Task: estimate the Stillinger-Weber (force field) result for ordered Cd₀.₇₅Hg₀.₂₅S₀.₂₅Te₀.₇₅ (space group P3m1).
Answer: G_VRH 21.27 GPa, Young's modulus E in the Hill approximation 55.36 GPa, elastic stiffness constant C11 76.12 GPa, elastic stiffness constant C12 33.05 GPa, elastic stiffness constant C13 29.77 GPa and elastic stiffness constant C33 81.33 GPa

Task: estimate the MACE-MPA-0 (machine-learned potential) result for Cd₃V (space group Pm3̄m) (on the lattice of NbCd3).
Answer: G_VRH 25.46 GPa, Young's modulus E in the Hill approximation 67.85 GPa, elastic stiffness constant C11 87.17 GPa, elastic stiffness constant C12 57.66 GPa, elastic stiffness constant C44 36.68 GPa and Hill-averaged Poisson ratio 0.333

Q: What does PET-OMat-S (machine-learned potential) give for AgS₂Sc (space group P3m1)?
A: The G_VRH is 21.27 GPa, the Young's modulus E in the Hill approximation is 57.81 GPa, the elastic stiffness constant C11 is 102.5 GPa, the elastic stiffness constant C12 is 45.04 GPa, the elastic stiffness constant C13 is 53.10 GPa and the elastic stiffness constant C33 is 108.2 GPa.

Task: estimate the PET-MAD-S 1.6 (machine-learned potential) result for AuBa₆Cd (space group I4/mmm).
Answer: G_VRH 5.74 GPa, Young's modulus E in the Hill approximation 15.07 GPa, elastic stiffness constant C11 17.19 GPa, elastic stiffness constant C12 14.58 GPa, elastic stiffness constant C13 8.97 GPa and elastic stiffness constant C33 21.66 GPa

Task: estimate the PET-OMat-S (machine-learned potential) result for HfVFeNi (space group P4mm).
Answer: G_VRH 50.52 GPa, Young's modulus E in the Hill approximation 137.8 GPa, elastic stiffness constant C11 235.2 GPa, elastic stiffness constant C12 129.3 GPa, elastic stiffness constant C13 130.4 GPa and elastic stiffness constant C33 271.1 GPa

Q: What does MACE-MPA-0 (machine-learned potential) give for ordered Mg₀.₄Cd₀.₆S₀.₄Te₀.₆ (space group R3m)?
A: The G_VRH is 13.21 GPa, the Young's modulus E in the Hill approximation is 35.60 GPa, the elastic stiffness constant C11 is 61.27 GPa, the elastic stiffness constant C12 is 29.09 GPa, the elastic stiffness constant C13 is 25.76 GPa and the elastic stiffness constant C33 is 66.07 GPa.

Q: What does MACE-MPA-0 (machine-learned potential) give for NbVCo10 (space group C2/m)?
A: The G_VRH is 101.3 GPa, the Young's modulus E in the Hill approximation is 259.3 GPa, the maximum phonon frequency at Γ (simulation cell) is 255.8 cm-1, the mixing energy relative to VCo₅ and NbCo₅ in the Cmmm structure is 12.50 meV/atom, the Hill-averaged Poisson ratio is 0.280 and the longitudinal sound velocity v_l (polycrystalline) is 6.118 km/s.

Task: estimate the PET-OMat-S (machine-learned potential) result for CoNb₅Zn₄ (space group P4/mmm).
Answer: G_VRH 45.40 GPa, Young's modulus E in the Hill approximation 122.7 GPa, elastic stiffness constant C11 194.5 GPa, elastic stiffness constant C12 105.1 GPa, elastic stiffness constant C13 122.2 GPa and elastic stiffness constant C33 153.9 GPa

Task: estimate the PET-OMat-S (machine-learned potential) result for ZrTa2C (space group Cmmm) (remark: doubtful: the cell is unstable against strain in DFT).
Answer: G_VRH 62.18 GPa, Young's modulus E in the Hill approximation 168.0 GPa, Hill-averaged Poisson ratio 0.351, longitudinal sound velocity v_l (polycrystalline) 4.803 km/s, v_t (polycrystal) 2.300 km/s and Debye characteristic temperature from elastic data 302.9 K

Task: estimate the r²SCAN result for AuCMnSc₂ (space group P4/mmm) (remark: not the ground state; doubtful).
Answer: G_VRH 78.24 GPa, Young's modulus E in the Hill approximation 192.9 GPa, elastic stiffness constant C11 250.5 GPa, elastic stiffness constant C12 41.55 GPa, elastic stiffness constant C13 61.98 GPa and elastic stiffness constant C33 252.7 GPa

Task: estimate the PBEsol result for NaPbCoH6 (space group F-43m).
Answer: G_VRH 13.88 GPa, Young's modulus E in the Hill approximation 37.70 GPa, elastic stiffness constant C11 72.83 GPa, elastic stiffness constant C12 29.75 GPa and elastic stiffness constant C44 10.27 GPa

Task: estimate the PET-OMat-S (machine-learned potential) result for AlCdY (space group P6₃/mmc).
Answer: G_VRH 45.06 GPa, Young's modulus E in the Hill approximation 109.8 GPa, elastic stiffness constant C11 138.1 GPa, elastic stiffness constant C12 37.68 GPa, elastic stiffness constant C13 39.74 GPa and elastic stiffness constant C33 86.17 GPa

Task: estimate the PET-OMat-S (machine-learned potential) result for AlNbNiTa (space group F4̄3m).
Answer: G_VRH 20.06 GPa, Young's modulus E in the Hill approximation 57.55 GPa, elastic stiffness constant C11 163.8 GPa, elastic stiffness constant C12 136.7 GPa, elastic stiffness constant C44 26.08 GPa and Hill-averaged Poisson ratio 0.434

Task: estimate the SevenNet-l3i5 (machine-learned potential) result for AsN₅Sc₆ (space group P31m).
Answer: G_VRH 28.45 GPa, Young's modulus E in the Hill approximation 78.57 GPa, elastic stiffness constant C11 152.7 GPa, elastic stiffness constant C12 106.5 GPa, elastic stiffness constant C13 94.79 GPa and elastic stiffness constant C33 114.6 GPa

Q: What does PET-OMat-S (machine-learned potential) give for Au₄CoCu₅ (space group P3m1)?
A: The G_VRH is 24.50 GPa, the Young's modulus E in the Hill approximation is 69.34 GPa, the elastic stiffness constant C11 is 198.3 GPa, the elastic stiffness constant C12 is 138.8 GPa, the elastic stiffness constant C13 is 95.01 GPa and the elastic stiffness constant C33 is 180.7 GPa.

Q: What does SevenNet-l3i5 (machine-learned potential) give for CdTl4Sb4Se (space group R3m)?
A: The G_VRH is 7.60 GPa, the Young's modulus E in the Hill approximation is 21.20 GPa, the elastic stiffness constant C11 is 42.95 GPa, the elastic stiffness constant C12 is 28.59 GPa, the elastic stiffness constant C13 is 27.53 GPa and the elastic stiffness constant C33 is 50.50 GPa.

Task: estimate the PBEsol result for Ca4SOF4 (space group C2/m).
Answer: G_VRH 39.96 GPa, Young's modulus E in the Hill approximation 102.5 GPa, Hill-averaged Poisson ratio 0.283, longitudinal sound velocity v_l (polycrystalline) 6.528 km/s and v_t (polycrystal) 3.593 km/s

Task: estimate the MACE-MPA-0 (machine-learned potential) result for ordered MoGe₀.₅Si₁.₅ (space group P4mm).
Answer: G_VRH 159.6 GPa, Young's modulus E in the Hill approximation 385.2 GPa, elastic stiffness constant C11 440.9 GPa, elastic stiffness constant C12 137.7 GPa, elastic stiffness constant C13 102.6 GPa and elastic stiffness constant C33 408.3 GPa

Task: estimate the r²SCAN result for Al₂Ba₂InS₈V (space group P4̄2m) (on the lattice of Sr2VInAl2S8).
Answer: G_VRH 19.33 GPa, Young's modulus E in the Hill approximation 51.23 GPa, elastic stiffness constant C11 81.65 GPa, elastic stiffness constant C12 26.91 GPa, elastic stiffness constant C13 28.20 GPa and elastic stiffness constant C33 115.2 GPa

Task: estimate the MACE-MPA-0 (machine-learned potential) result for Li₂Na₂P₂Sr (space group R3̄m).
Answer: G_VRH 29.84 GPa, Young's modulus E in the Hill approximation 72.34 GPa, elastic stiffness constant C11 93.82 GPa, elastic stiffness constant C12 27.12 GPa, elastic stiffness constant C13 18.49 GPa and elastic stiffness constant C33 67.57 GPa

Task: estimate the SevenNet-l3i5 (machine-learned potential) result for Cd2HgZnTe2SeS (space group Pmm2).
Answer: G_VRH 14.10 GPa, Young's modulus E in the Hill approximation 37.97 GPa, maximum phonon frequency at Γ (simulation cell) 236.7 cm-1, mixing energy relative to Cd₂HgZnSe₃S and Cd₂HgZnTe₃S in the Pmm2 structure 10.22 meV/atom, Hill-averaged Poisson ratio 0.346 and longitudinal sound velocity v_l (polycrystalline) 3.202 km/s

Q: What does PBEsol give for ordered Sr₃Sn₀.₅Si₀.₅O (space group P4/mmm) (1 + 1 superlattice)?
A: The G_VRH is 39.75 GPa, the Young's modulus E in the Hill approximation is 94.48 GPa, the Hill-averaged Poisson ratio is 0.188, the longitudinal sound velocity v_l (polycrystalline) is 4.756 km/s, the v_t (polycrystal) is 2.947 km/s and the Debye characteristic temperature from elastic data is 328.4 K.

Q: What does PET-OMat-S (machine-learned potential) give for NiTaZn (space group P6₃/mmc)?
A: The G_VRH is 59.26 GPa, the Young's modulus E in the Hill approximation is 159.8 GPa, the elastic stiffness constant C11 is 260.1 GPa, the elastic stiffness constant C12 is 168.1 GPa, the elastic stiffness constant C13 is 101.5 GPa and the elastic stiffness constant C33 is 319.0 GPa.

Q: What does PET-OMat-S (machine-learned potential) give for HfNi₂Zn (space group P4/mmm)?
A: The G_VRH is 45.92 GPa, the Young's modulus E in the Hill approximation is 124.0 GPa, the elastic stiffness constant C11 is 165.6 GPa, the elastic stiffness constant C12 is 124.0 GPa, the elastic stiffness constant C13 is 119.4 GPa and the elastic stiffness constant C33 is 191.3 GPa.